Simulation summary

When BaTm$_2$CuO$_5$ (Pnma, orthorhombic) is calculated with revPBE+D3 (remark: in its own antiferromagnetic order; 4f moments left out), the net moment is 0.00 μB per atom. We ran r²SCAN with HSE06 band edges on Te on Mg's site in Sr2MgTeO6 (C2/m) (in the growth that favours it most) (remark: further charges may be stable) and found that its formation energy with Fermi level in mid gap is 2.09 eV. We ran PBEsol on CrSn2O6 (P42/mnm) and found that its volume is 11.2 Å³ per atom. When MgCdZn2S4 (I-42m) (temperature: 300, grain: 20) is calculated with Boltzmann equation in PET-MAD, on a structure that the potential relaxed and DFT didn't, the mean lattice thermal conductivity at 300 K by the Boltzmann equation in a learned potential is 11.38 W/(m K), the lattice thermal conductivity in its best direction at 300 K by the Boltzmann equation in a learned potential is 11.79 W/(m K), the lattice thermal conductivity in its worst direction at 300 K by the Boltzmann equation in a learned potential is 10.54 W/(m K), the ratio of the best direction's lattice thermal conductivity to the worst's at 300 K by the Boltzmann equation in a learned potential is 1.12, the mean lattice thermal conductivity with one isotope of each element at 300 K by the Boltzmann equation in a learned potential is 11.86 W/(m K) and the mean width of the phonons, as a share of their frequency, at 300 K by the Boltzmann equation in a learned potential is 1.30 %. When tetragonal AlAgSiTe<sub>4</sub> (I-4, No. 82) is calculated with PET-OMAD-S (machine-learned potential), the bulk modulus is 33 GPa. We ran r2SCAN on monoclinic Ti<sub>2</sub>Ni<sub>3</sub>Li<sub>4</sub>O<sub>9</sub> (C2/m, No. 12) and found that its computed band gap is 2.11 eV. We ran r2SCAN on Ag2AuBi (Cmcm) and found that its mean Bader basin volume (Ag) is 18.9 Å³, its mean Bader basin volume (Au) is 21.3 Å³ and its mean Bader basin volume (Bi) is 25.1 Å³. When SnSe<sub>2</sub> monolayer contacted by Tl(0001) is calculated with r²SCAN+rVV10, the unrelaxed work of separation is 0.752 J/m², the spacing is 2.722 Å, the work function of the contact is 3.697 eV and the change of vacuum level on adding the sheet is 1.375 eV. We ran r²SCAN+SOC on CB electrons in rhombohedral Ga<sub>4</sub>CdAs<sub>4</sub>S (R3m, No. 160) and found that its highest power factor over relaxation time (300 K) is 1.9 ×10¹⁰ W/(m K² s), its highest power factor over relaxation time (600 K) is 6.4 ×10¹⁰ W/(m K² s) and its highest power factor over relaxation time (900 K) is 16 ×10¹⁰ W/(m K² s). We ran HSE06 on BaCaMgSb2 (barium calcium magnesium antimonide) (Cmc2_1) and found that its computed band gap is 0.76 eV. When CsTaCl6 (C2/c) is calculated with HSE06, the computed least direct gap is 4.05 eV, the computed band gap with spin-orbit coupling is 3.95 eV and the computed least direct gap with spin-orbit coupling is 3.97 eV. When MgPd9Zn2 (P4/mmm) is calculated with HSE12, the density of states within about 0.4 eV of the Fermi level is 0.565 states/eV per atom. We ran r2SCAN on monoclinic SnPt<sub>2</sub>Y (P2<sub>1</sub>/m, No. 11) and found that its unscreened plasma energy of free electrons is 4.43 eV, its least unscreened plasma energy over polarisations is 3.19 eV, its lowest plasmon is 13.27 eV, its plasmonic quality −ε1/ε2 at 633 nm is 0.12, its sunlight absorbed by an opaque piece is 39 % and its daylight through a 10 nm film is 26 %. We ran r2SCAN on orthorhombic CuLaSrN<sub>2</sub> (Cmcm, No. 63) and found that its density is 5.93 g/cm³, its energy above competing phases is -22 meV/atom and its cohesive energy is 4.80 eV/atom. We ran r²SCAN+rVV10 on monoclinic C<sub>8</sub>H<sub>12</sub>Ag<sub>2</sub>FeN<sub>4</sub>O<sub>2</sub>S<sub>2</sub> (P2<sub>1</sub>/c, No. 14) and found that its electron mass (at 12° from c) is 0.45 m_e, its electron mass (at 12° from the normal to the bc plane) is 0.84 m_e and its electron mass (along b) is 0.98 m_e. We ran r²SCAN+rVV10 on Cs2TeI6 (Fm-3m) and found that its gap slope with pressure is -155 meV/GPa, its computed gap slope with log volume is 2.17 eV, its computed least direct gap slope with log volume is 1.33 eV and its hydrostatic bulk modulus is 14.0 GPa.